First-principles data

We ran r2SCAN shifted to the HSE06 gap on Cr2CuBaO8 in #2 and found that its refractive index n for 589 nm light polarised at 32° to the c axis is 2.11, its refractive index at 589 nm for light polarized at 56° to b is 2.20 and its refractive index at 589 nm in a direction 26° from the a axis is 2.24.
When Al4V4Nb3Ta in #25 ((001) in-plane biaxial strain of +0.5%) is calculated with r2SCAN, the lowest q = 0 optical phonon frequency ν_opt (minus sign if imaginary) is 95.03 cm^-1.
When Cs2AsS5 in #2 is calculated with r2SCAN+rVV10 shifted to the HSE06 gap, the refractive index at 589 nm for light polarized at 32° to b is 2.10, the refractive index at 589 nm in a direction 25° from the a axis is 2.16 and the refractive index n for 589 nm light polarised at 19° to the c axis is 2.33.
We ran PBEsol on RhU2C2 in #139 and found that its a-axis lattice constant is 3.419 Å, its c-axis lattice parameter is 12.32 Å, its D_calc is 13.90 g/cc and its average nearest-neighbor distance ⟨d_NN⟩ is 2.174 Å. Measurements on RhU2C2 (I4/mmm) find a = 3.464 Å (filled MoSi2 type).
We ran r2SCAN on Sr2Pd4InSn in P-3m1 and found that its N(E_F) is 0.47 per eV per atom.
When Cs2ScI5 in P4/mmm is calculated with HSE06, the calculated smallest valence-to-conduction band gap at the same k-point is 3.141 eV, the arithmetic mean of the Voigt and Reuss shear moduli is 3.29 GPa, the Hill-averaged Young's modulus is 8.64 GPa, the elastic tensor component C11 is 14.15 GPa, the elastic tensor component C12 is 1.13 GPa and the elastic tensor component C13 is 3.48 GPa.
We ran r2SCAN+rVV10 on As4Te3 in #166 and found that its modulus of elasticity in shear is 22.5 GPa, its E-modulus is 56.9 GPa, its D_calc is 6.22 g/cc, its bulk modulus is 34.8 GPa and its universal anisotropy index A^U is 2.2.
When GaAl7P2As6 in Pm (+2% biaxial strain in the (100) plane) is calculated with HSE06, the atomic volume is 22.8 Å³/atom.